When CV2 [P-3m1] (+3% axial strain along [0001] at fixed cross-section) is calculated with PET-OMat-S (machine-learned potential), the lowest zone-center optical phonon frequency (negative if imaginary) is 218.6 cm^-1.
When As2In5Sb3 [Imm2] is calculated with r2SCAN, the lowest zone-center optical phonon frequency (negative if imaginary) is 38.08 cm^-1.
We ran PET-OMAD-S+D3(BJ) (machine-learned potential) on MgHgPb2As3P [P1] (on the lattice of MgHgSn2As3P) and found that its lowest zone-center optical phonon frequency (negative if imaginary) is 24.84 cm^-1.
We ran PBEsol on InGa2Al3N6 [P3m1] (-2.25% biaxial strain in the (0001) plane) and found that its lowest zone-center optical phonon frequency (negative if imaginary) is 68.20 cm^-1.
When BrC2NO [P-1] (under 4.5 GPa) is calculated with HSE06+D3, the lowest zone-center optical phonon frequency (negative if imaginary) is 55.33 cm^-1.
We ran HSE06 on AgCsMgS2 [Cmme] (ε_biax = -1.5% in the (010) plane) and found that its lowest zone-center optical phonon frequency (negative if imaginary) is 28.29 cm^-1.
We ran r2SCAN on YSc3In2N6 [P3m1] (+1.5% biaxial strain in the (10-10) plane) and found that its lowest zone-center optical phonon frequency (negative if imaginary) is 70.80 cm^-1.
When WZ indium phosphide (-2.4% axial strain along [11-20] at fixed cross-section) is calculated with HSE06, the lowest zone-center optical phonon frequency (negative if imaginary) is 53.65 cm^-1.
We ran PBEsol on Fe2In3Ru [P4/mmm] and found that its lowest zone-center optical phonon frequency (negative if imaginary) is 77.06 cm^-1.
When AuMoZr2 [Fm-3m] (ε_biax = +1% in the (001) plane) is calculated with HSE06, the lowest zone-center optical phonon frequency (negative if imaginary) is 123.5 cm^-1.
When hexagonal zirconium monoxide [P-62m] is calculated with r2SCAN, the lowest zone-center optical phonon frequency (negative if imaginary) is 190.1 cm^-1.
We ran PBEsol on Au3Ga2B [Pmm2] and found that its lowest zone-center optical phonon frequency (negative if imaginary) is 17.42 cm^-1.
We ran optPBE-vdW on S2SnTe2Ti [P3m1] and found that its lowest zone-center optical phonon frequency (negative if imaginary) is 19.09 cm^-1.
When Ge3LaPt [I4mm] (-1.5% uniaxial deformation along [001]) is calculated with PBEsol, the lowest zone-center optical phonon frequency (negative if imaginary) is 78.48 cm^-1.
When Se2Te [C2] is calculated with PET-MAD-S 1.6+D3(BJ) (machine-learned potential) (remark: doubtful: it relaxed to a cell whose proportions differ from the given one's by over 8%), the lowest zone-center optical phonon frequency (negative if imaginary) is 90.36 cm^-1.
When Au3Hf2 [P4/nmm] is calculated with MACE-MPA-0 (machine-learned potential), the lowest zone-center optical phonon frequency (negative if imaginary) is 40.74 cm^-1.
We ran r2SCAN on GeRuV [P-6m2] and found that its lowest zone-center optical phonon frequency (negative if imaginary) is 82.34 cm^-1.
We ran PET-OMat-S (machine-learned potential) on Al2LaPt5 [I4/mmm] and found that its lowest zone-center optical phonon frequency (negative if imaginary) is 60.82 cm^-1.
When CaAuHg3 [I4mm] (on the lattice of CaAuZn3) is calculated with HSE06, the lowest zone-center optical phonon frequency (negative if imaginary) is 30.90 cm^-1.
When CaAg2GeS4 [I222] is calculated with HSE06, the lowest zone-center optical phonon frequency (negative if imaginary) is 38.31 cm^-1.
We ran rVV10 on solid hydrogen peroxide (HO) (under biaxial strain of +2.4% in the (110) plane, other dimensions fixed) and found that its lowest zone-center optical phonon frequency (negative if imaginary) is 92.02 cm^-1.
When Cu2KNaSe2 [P-3m1] (ε_biax = -3% in the (0001) plane) is calculated with PBEsol, the lowest zone-center optical phonon frequency (negative if imaginary) is 49.77 cm^-1.
We ran PET-MAD-S 1.6 (machine-learned potential) on Ra2ZnTeO6 [Fm-3m] and found that its lowest zone-center optical phonon frequency (negative if imaginary) is 105.4 cm^-1.
We ran r2SCAN on MgZn3Se3Te [P3m1] (+1% biaxial strain in the (11-20) plane, other dimensions held) and found that its lowest zone-center optical phonon frequency (negative if imaginary) is 40.64 cm^-1.